Simulation summary

Compound; Symmetry; Theory; Result
Fe4O4(AsO4)3; P-43m; r²SCAN+U; "As–O nearest-neighbor distance 1.69 Å; Fe–O nearest-neighbor distance 1.87 Å"
Mg5Au4Sn; P4/mmm; r2SCAN; "Mg–Au nearest-neighbor distance 2.81 Å; Mg–Sn nearest-neighbor distance 3.21 Å"
Na2 O4 Rb1 Ta1; I4̄2m; r2SCAN; "Ta–O nearest-neighbor distance 1.86 Å; Na–O nearest-neighbor distance 2.33 Å; Rb–O nearest-neighbor distance 2.87 Å"
Cu4 Sb3 Sn1 Sr2; P4̄m2; r2SCAN; "Cu–Sb nearest-neighbor distance 2.57 Å; Cu–Sn nearest-neighbor distance 2.70 Å; Sr–Sb nearest-neighbor distance 3.41 Å"
Ag2 Cl8 Na1 Sb1; P1̄; r²SCAN+rVV10; "Sb–Cl nearest-neighbor distance 2.41 Å; Ag–Cl nearest-neighbor distance 2.51 Å; Na–Cl nearest-neighbor distance 2.62 Å"
Rh3 Sb1 Te1; Pmc2₁; r2SCAN; "Rh–Sb nearest-neighbor distance 2.52 Å; Rh–Te nearest-neighbor distance 2.53 Å"
Cu1 La1 Zn1; Pnma; r2SCAN; "Cu–Zn nearest-neighbor distance 2.62 Å; La–Cu nearest-neighbor distance 3.00 Å"
Ge1 Sc8 Se3 Te4; R3̄m; r2SCAN; "Sc–Ge nearest-neighbor distance 2.66 Å; Sc–Se nearest-neighbor distance 2.71 Å; Sc–Te nearest-neighbor distance 2.96 Å"